| crystal | symmetry | functional | result |
|---|---|---|---|
| V3AlO6 | R3, no. 146 | MACE-MPA-0 (machine-learned potential) | unit cell volume (hexagonal axes) 684.6 Å³; number of formula units Z 3; volume per atom 22.82 Å³ |
| MnAl2O4 spinel | Fd-3m | DFT (PBE) | unit-cell volume (Z = 8) 564.1 Å³ |
| B1 HfC | - | r2SCAN meta-GGA | volume of the conventional unit cell 99.50 Å³; number of formula units Z 4 |
| KNaAu2Te2 | Ibam, no. 72 | vdW-DF3-opt2 | cell volume V 786.2 Å³; number of formula units Z 4; volume per atom 32.76 Å³ |
| Ti3AlP4 | P3m1 | r²SCAN+rVV10 | unit cell volume 133.2 Å³; number of atoms in the cell 8 |
| ZrNb9 | P4/mmm, no. 123 | DFT (PBEsol) | unit-cell volume 178.9 Å³; number of formula units Z 1 |
| Nb5B6 | Cmmm, no. 65 | r2SCAN meta-GGA | volume of the conventional unit cell 237.8 Å³; number of atoms in the cell 22 |
| ordered Cd0.75Zn0.25Se | I-42m, no. 121 | DFT (PBEsol) | unit cell volume 424.8 Å³; number of atoms in the cell 16 |
| Sc2BiS | C2/m | r2SCAN meta-GGA | unit cell volume (8 atoms) 175.6 Å³ |
| La(CN2)F | Cmcm | r2SCAN meta-GGA | conventional cell volume 265.6 Å³; number of formula units Z 4 |
| NbCo3Si4 | R3, no. 146 | DFT (PBEsol) | unit cell volume (hexagonal axes) 290.7 Å³; number of atoms in the cell 24 |
| Pt3NiGe2Si2 | Pm, no. 6 | DFT (PBEsol) | cell volume (8 atoms) 118.3 Å³; volume per atom 14.79 Å³ |
| hcp Mg | P63/mmc, no. 194 | TPSS | unit cell volume 45.50 Å³; number of atoms in the cell 2; volume per atom 22.75 Å³ |
| Rb5NaI4 | I4/m, no. 87 | r²SCAN+rVV10 | conventional cell volume 1044 Å³; number of formula units Z 2 |
| ordered Ta0.5Nb0.5P | P1, no. 1 | PET-MAD-S 1.6+D3(BJ) (machine-learned potential) | unit cell volume 187.0 Å³; number of atoms in the cell 12; volume per atom 15.58 Å³ |
| SnSi5C6 | P3m1, no. 156 | GFN1-xTB (tight binding) | unit cell volume 138.9 Å³; number of atoms in the cell 12; volume per atom 11.57 Å³ |
| antiferrodistortive SrTiO3 | - | PET-MAD-S 1.6 (machine-learned potential) | unit cell volume 238.2 Å³; number of formula units Z 4 |
| Ba2AlO4 | I4/mmm | HSE06 hybrid DFT | unit cell volume (14 atoms) 204.0 Å³ |
| AlGaP2 | P-4m2 | MS2 | volume of the unit cell 82.47 Å³; number of formula units Z 1 |
| Ga3BN2Sb2 | Pm | HSE06+D3(BJ) | volume of the conventional unit cell 126.1 Å³; number of formula units Z 1 |
| Ba3Al2Ge2 | Immm | r2SCAN meta-GGA | cell volume 449.3 Å³; number of formula units Z 2; volume per atom 32.09 Å³ |
| CoCu2Al3 | P4/mmm, no. 123 | r2SCAN meta-GGA | cell volume 74.34 Å³; number of atoms in the cell 6 |
| KBaGaTe5 | I4/mcm, no. 140 | r²SCAN+rVV10 | unit cell volume (Z = 4) 1037 Å³; volume per atom 32.42 Å³ |
| ordered Cs0.25K0.25Rb0.5MgP | I4mm, no. 107 | HSE06 hybrid DFT | volume of the unit cell 651.4 Å³; number of atoms in the cell 24; volume per atom 27.14 Å³ |